Simulation summary

SrIrGa₂ in Cmcm by r2SCAN → density of electronic states at ε_F 0.48 per eV per atom
CoPdAs₄ in P2/m by r2SCAN → density of electronic states at ε_F 0.21 per eV per atom
Rh₄Si₅ in P2₁/m by r2SCAN → density of electronic states at ε_F 0.13 per eV per atom
BaSr₂In₂ in P4/mbm by r2SCAN → density of electronic states at ε_F 0.58 per eV per atom
Zr₂V₂Ru in I4/mmm by r2SCAN → density of electronic states at ε_F 0.66 per eV per atom
Ag₃FeBr₂F₆ in C2 by r2SCAN+U → density of electronic states at ε_F 0.36 per eV per atom
Fe₄Ni₁₅Ru in P4/mmm by r2SCAN → density of electronic states at ε_F 0.68 per eV per atom
Hf2TiNi2 in Immm by r2SCAN → density of electronic states at ε_F 0.97 per eV per atom
Mg₄Ag₂Ga₃ in C2/m by r2SCAN → density of electronic states at ε_F 0.29 per eV per atom
Sc₄AuGeO in Cmcm by r2SCAN → density of electronic states at ε_F 0.53 per eV per atom
LaAuGa₂ in Cmcm by r2SCAN → density of electronic states at ε_F 0.47 per eV per atom
Sc₄GeSe₃ in Cmmm by r2SCAN → density of electronic states at ε_F 0.40 per eV per atom
YNiHf₂N₄ in Cmcm by r2SCAN → density of electronic states at ε_F 0.22 per eV per atom
Sc₃MnSi₃ in C2/m by r2SCAN → density of electronic states at ε_F 0.56 per eV per atom
BaMg₂Pt₃ in P6/mmm by r2SCAN → density of electronic states at ε_F 0.38 per eV per atom
Ti₃AuN in Cmcm by r2SCAN → density of electronic states at ε_F 0.70 per eV per atom
Sr₃Au₉In₂ in Immm by r2SCAN → density of electronic states at ε_F 0.34 per eV per atom
Mg₁₄MnZn in P6̄m2 by r2SCAN → density of electronic states at ε_F 0.40 per eV per atom
LaTcNiSi2 in I-4m2 by r2SCAN → density of electronic states at ε_F 0.69 per eV per atom
Ti₄V₂Zn₃C₃ in C2/c by r2SCAN → density of electronic states at ε_F 0.46 per eV per atom
Ca₃Pd₃In in Cmcm by r2SCAN → density of electronic states at ε_F 0.44 per eV per atom
La₂PdAu₃Sn₄ in P4̄m2 by r2SCAN → density of electronic states at ε_F 0.43 per eV per atom
HfTi₃N₂ in Amm2 by r2SCAN → density of electronic states at ε_F 0.45 per eV per atom
Hf4InSn in Cmmm by r2SCAN → density of electronic states at ε_F 0.74 per eV per atom